DFT results

At the r2SCAN+rVV10 level, Ca₂Ni in C2/m shows a volume-normalized absorption cross section of a small nanosphere in water (400–700 nm) of 30 μm²/μm³ and a volume-normalized absorption cross section of a small nanosphere in water (700–1350 nm) of 6.9 μm²/μm³.
At the r2SCAN with spin–orbit coupling level, holes in Sr(OH)2·H2O in Pmc21 shows a S at carrier concentration 1e+18 cm⁻³ and T = 600 K of 777 μV K⁻¹, a S at carrier concentration 1e+19 cm⁻³ and T = 600 K of 579 μV K⁻¹, a S at carrier concentration 1e+20 cm⁻³ and T = 600 K of 382 μV K⁻¹ and a S at carrier concentration 1e+21 cm⁻³ and T = 600 K of 193 μV K⁻¹.
According to r2SCAN meta-GGA, Zr₅Sn₃(101̄1) surface in P6₃/mcm (outermost layer Sn, subsurface Zr) has an E_vac − E_F of 3.73 eV.
According to r2SCAN meta-GGA, LiDy₆S₈ in C2/m has a mean atomic volume of 22.0 Å³ per atom.
According to r2SCAN+rVV10 and r2SCAN, Ca5Sn2As6 in Pbam has an effective LO phonon energy ħω_LO of 26 meV.
According to r2SCAN meta-GGA, Cu₂Zn₃Se₅ in R3m has a lowest principal plasma energy of 0.71 eV, a ratio of the second-largest to the largest principal plasma energy of 1, an α_sol (flat surface) of 65 %, a visible light transmittance of a film 10 nm thick of 90 %, a Q_LSP (−ε′/ε″) at 633 nm of 0.00 and a reflectance at 633 nm of 5 %.
According to r2SCAN+SOC, Sc₃Co₂Ga in P4/mmm has a N(E) within ~0.2 eV of E_F of 0.381 states/eV per atom, a largest atomic spin magnetic moment of 1.345 μ_B and a magnitude of the largest atomic orbital magnetic moment of 0.042 μ_B.
At the r2SCAN meta-GGA level, SrCaMgGa₇ in P4̄m2 (2 + 2 superlattice) shows a heat of formation of -0.45 eV/atom.
According to r2SCAN meta-GGA, YTiNi in P4/nmm has a SC gap of 0.15 meV, a relative variation of the superconducting energy gap Δ of 54 %, a London magnetic penetration depth of 72 nm, a coherence length of 270 nm, a phonon-enhanced Sommerfeld coefficient of 11 mJ/(K² mol of formula units) and a sum of the spin-up and spin-down DOS at the Fermi energy of 1.03 per eV per atom.
According to HSE06 hybrid DFT, Np2PuScP4 in P2/m has a calculated band gap E_g of 0.00 eV.
At the r2SCAN+rVV10 level, P-421c Pd4Se(100) on P-4m2 InGaP2(100) [zincblende (110)] shows a closest atomic contact across the interface of 2.28 Å.
According to r2SCAN+rVV10, thallium(I) trithiocarbonate (Tl₂CS₃) in C2/c has a √⟨u²⟩ per Cartesian component for Tl at 298 K of 0.192 Å, a √⟨u²⟩ per Cartesian component for C at 298 K of 0.146 Å and a √⟨u²⟩ per Cartesian component for S at 298 K of 0.170 Å.
According to HSE06 hybrid DFT, the complex formed by substitutional tungsten on the indium site and substitutional tin on the indium site in IGZO (InGaZnO₄) in P2/m (an ordered alloy) has a charge-state transition level (3+/2+) referenced to the VBM of 2.27 eV and a charge-state transition level (3+/2+) under the CBM of 0.71 eV.
At the r2SCAN meta-GGA level, La3Zn3Al in C2/m shows a zz component of the Al electric-field-gradient tensor in its principal axis system of -0.50 ×10²¹ V/m², an EFG asymmetry parameter η at the Al site of 0.90, an abs(C_Q) for Al of 1.76 MHz and a highest ν_NQR(Al) of 0.473 MHz.
According to r2SCAN meta-GGA, Ni₅Ga₃ in Cmmm has an interband ε_2 at 3 eV of 8.7 and an interband ε_2 at 5 eV of 11.
According to r2SCAN+rVV10, potassium tetrachloroplatinate (K₂PtCl₄) in P4/mmm (at 300 K) has a κ_L of 0.96 W m⁻¹ K⁻¹, a κ_lat without phonon-isotope scattering of 0.97 W m⁻¹ K⁻¹, a lattice contribution to the thermal conductivity with 100 nm grains of 0.78 W m⁻¹ K⁻¹, a thermal diffusivity due to phonons of 0.68 mm²/s, a constant-volume volumetric heat capacity ρc_v of 1.40 MJ/(m³ K) and a heat-capacity-weighted anharmonic phonon linewidth as a percentage of frequency of 5.5.
According to r2SCAN meta-GGA, Zn₃Ti₂O₇ in Cmc2₁ has a max. thickness-shear k² of 27.4 %, a largest thin-film piezoelectric coefficient e_31,f of 3.40 C m⁻² and a maximum harvesting FOM (e_31,f)²/(ε_0ε_r) of 13.8 GPa.
At the r2SCAN meta-GGA level, SrNi4In6 in I-42m shows an interband ε_2 at 0.5 eV of 25, an interband ε_2 at 0.75 eV of 24, an interband ε_2 at 1 eV of 29, an interband ε_2 at 1.25 eV of 37, an interband ε_2 at 1.5 eV of 28 and an interband ε_2 at 2 eV of 28.
At the HSE06 hybrid DFT level, Ti2SeS in P-6m2 (1 + 1 superlattice) shows a mean atomic volume of 15.5 Å³ per atom.
According to r2SCAN meta-GGA, Sc3Pt4Ge4 in Immm has a reflectivity at 450 nm of 45 %, a reflectivity at 550 nm of 49 %, a reflectivity at 633 nm of 51 % and a reflectivity at 650 nm of 51 %.
At the r2SCAN meta-GGA level, stannite-type copper cobalt tin selenide(112) surface (outermost layer 0.5 Se (out of 3 Se), subsurface Cu₂CoSn) shows an E_vac − E_F of 4.79 eV.
According to HISS+SOC, β-arsenic telluride has a calculated band gap E_g of 0.34 eV. When As2Te3 (monoclinic, C2/m) is measured, the band gap is 1.0 eV (0 K).
At the r2SCAN meta-GGA level, AcMg₂In₂ in I4/mmm shows a per-atom electron population of the occupied In(5p) states of 2.9 and a DOS-weighted average of E − E_F over occupied In 5p states of -1.97 eV.
At the r2SCAN with spin–orbit coupling level, mobile holes (h⁺) in ZnBe₂Te₃ in Cc shows a S at carrier concentration 1e+18 cm⁻³ and T = 300 K of 447 μV K⁻¹, a S at carrier concentration 1e+19 cm⁻³ and T = 300 K of 255 μV K⁻¹, a S at carrier concentration 1e+20 cm⁻³ and T = 300 K of 96 μV K⁻¹ and a S at carrier concentration 1e+21 cm⁻³ and T = 300 K of 29 μV K⁻¹.
At the r2SCAN+rVV10 level, amorphous Si84H8N8 at 2.337 g/cm³ (remark: a learned potential made the glass) shows an isochoric specific heat capacity from harmonic phonons at 500 K of 0.881 J/g·K and an isochoric specific heat capacity from harmonic phonons at 600 K of 0.911 J/g·K.
According to r2SCAN meta-GGA, Zr6Pd7Al16 in Fm-3m has a mean atomic volume of 16.3 Å³ per atom.
According to r2SCAN meta-GGA, BaPd₃Si in Imma has a worst-axis resistivity scaling figure of merit ρ_0 × λ of 24.8 ×10⁻¹⁶ Ω m².
According to r2SCAN meta-GGA, SrRh₂InGe in P4/nmm has an interband ε_2 at 3 eV of 9.0 and an interband ε_2 at 5 eV of 4.4.
At the r2SCAN meta-GGA level, Hf₆GaSn₂ in P6̄2m shows a mean atomic volume of 21.3 Å³ per atom.
At the r2SCAN meta-GGA level, Co₈₂P₁₈ metallic glass (remark: a learned potential made the glass; this method failed its lab check) shows a lattice component of the thermal conductivity at 300 K of 0.90 W m⁻¹ K⁻¹.
At the HSE06+D3(BJ) level, thionyl chloride (SOCl₂) in P2₁/m (at 2 GPa) (remark: without LO-TO splitting) shows a maximum zone-center phonon frequency (no LO-TO splitting) of 1274 cm-1.
According to r2SCAN with spin–orbit coupling, holes in LaGaTeO6 in P-31c has a S at carrier concentration 1e+18 cm⁻³ and T = 900 K of 866 μV K⁻¹, a S at carrier concentration 1e+19 cm⁻³ and T = 900 K of 668 μV K⁻¹, a S at carrier concentration 1e+20 cm⁻³ and T = 900 K of 470 μV K⁻¹ and a S at carrier concentration 1e+21 cm⁻³ and T = 900 K of 272 μV K⁻¹.